Calculated properties

compound & space group & method & result \\
\hline
LaScNiP$_{2}$ & #186 & DFT (r2SCAN) & interband ε2 (3 eV) 11; interband ε2 (5 eV) 10 \\
Y$_{4}$RhIn$_{12}$ & #229 & DFT (r2SCAN) & interband ε2 (3 eV) 14; interband ε2 (5 eV) 6.9 \\
Sc$_{2}$CuSi$_{3}$ & #69 & DFT (r2SCAN) & interband ε2 (0.5 eV) 43; interband ε2 (0.75 eV) 19; interband ε2 (1 eV) 20; interband ε2 (1.25 eV) 23; interband ε2 (1.5 eV) 22; interband ε2 (2 eV) 27 \\
NbRh5Ge & P4/mmm & DFT (r2SCAN) & interband ε2 (3 eV) 29; interband ε2 (5 eV) 8.5 \\
La$_{2}$MgAg$_{4}$Zn$_{3}$ & #115 & DFT (r2SCAN) & interband ε2 (0.5 eV) 87; interband ε2 (0.75 eV) 49; interband ε2 (1 eV) 30; interband ε2 (1.25 eV) 22; interband ε2 (1.5 eV) 14; interband ε2 (2 eV) 11 \\
ScIrZn & #63 & DFT (r2SCAN) & interband ε2 (0.5 eV) 85; interband ε2 (0.75 eV) 54; interband ε2 (1 eV) 28; interband ε2 (1.25 eV) 19; interband ε2 (1.5 eV) 18; interband ε2 (2 eV) 15 \\
ScZnIn & P63mc & DFT (r2SCAN) & interband ε2 (3 eV) 15; interband ε2 (5 eV) 11 \\
ScMg$_{5}$Ag$_{6}$ & #71 & DFT (r2SCAN) & interband ε2 (0.5 eV) 121; interband ε2 (0.75 eV) 62; interband ε2 (1 eV) 48; interband ε2 (1.25 eV) 32; interband ε2 (1.5 eV) 22; interband ε2 (2 eV) 12 \\
LaAu$_{2}$Ge$_{2}$ & #129 & DFT (r2SCAN) & interband ε2 (3 eV) 13; interband ε2 (5 eV) 7.0 \\
Nb$_{2}$RhIr$_{5}$ & #55 & DFT (r2SCAN) & interband ε2 (0.5 eV) 18; interband ε2 (0.75 eV) 25; interband ε2 (1 eV) 37; interband ε2 (1.25 eV) 39; interband ε2 (1.5 eV) 27; interband ε2 (2 eV) 46 \\
CaCoP & #198 & DFT (r2SCAN) & interband ε2 (3 eV) 5.3; interband ε2 (5 eV) 6.0 \\
Pd$_{3}$TiSe$_{4}$ & #215 & r2SCAN+rVV10 & interband ε2 (0.5 eV) 69; interband ε2 (0.75 eV) 22; interband ε2 (1 eV) 14; interband ε2 (1.25 eV) 18; interband ε2 (1.5 eV) 13; interband ε2 (2 eV) 2.7 \\
DyNiSb$_{2}$ & #129 & DFT (r2SCAN) & interband ε2 (3 eV) 11; interband ε2 (5 eV) 8.8 \\
Y2CuGa2 & C2/m & DFT (r2SCAN) & interband ε2 (0.5 eV) 47; interband ε2 (0.75 eV) 45; interband ε2 (1 eV) 37; interband ε2 (1.25 eV) 29; interband ε2 (1.5 eV) 21; interband ε2 (2 eV) 12 \\
Ni$_{2}$AuSn$_{2}$Sb$_{2}$ & #166 & DFT (r2SCAN) & interband ε2 (3 eV) 17; interband ε2 (5 eV) 5.8 \\
La$_{4}$ScSb$_{5}$ & #139 & r2SCAN+rVV10 & interband ε2 (0.5 eV) 4.8; interband ε2 (0.75 eV) 11; interband ε2 (1 eV) 12; interband ε2 (1.25 eV) 14; interband ε2 (1.5 eV) 13; interband ε2 (2 eV) 11 \\
SrPdAuGa2 & P4/nmm & DFT (r2SCAN) & interband ε2 (0.5 eV) 82; interband ε2 (0.75 eV) 54; interband ε2 (1 eV) 37; interband ε2 (1.25 eV) 30; interband ε2 (1.5 eV) 21; interband ε2 (2 eV) 14 \\
SrIr$_{2}$Al$_{3}$ & #63 & DFT (r2SCAN) & interband ε2 (3 eV) 6.5; interband ε2 (5 eV) 8.5 \\
Y6Ni2Ru & Immm & DFT (r2SCAN) & interband ε2 (3 eV) 14; interband ε2 (5 eV) 5.3 \\
ScCo6Ge4Si2 & P6/mmm & DFT (r2SCAN) & interband ε2 (3 eV) 15; interband ε2 (5 eV) 15 \\
Hf$_{2}$V$_{3}$Ga & #166 & DFT (r2SCAN) & interband ε2 (0.5 eV) 66; interband ε2 (0.75 eV) 49; interband ε2 (1 eV) 34; interband ε2 (1.25 eV) 29; interband ε2 (1.5 eV) 28; interband ε2 (2 eV) 20 \\
Sc$_{6}$InP$_{2}$S$_{3}$ & #12 & DFT (r2SCAN) & interband ε2 (3 eV) 6.6; interband ε2 (5 eV) 7.5 \\
MgPd$_{4}$PtAs & #123 & DFT (r2SCAN) & interband ε2 (3 eV) 13; interband ε2 (5 eV) 5.0 \\
LaRuSi$_{3}$ & #107 & DFT (r2SCAN) & interband ε2 (0.5 eV) 13; interband ε2 (0.75 eV) 24; interband ε2 (1 eV) 38; interband ε2 (1.25 eV) 27; interband ε2 (1.5 eV) 35; interband ε2 (2 eV) 23 \\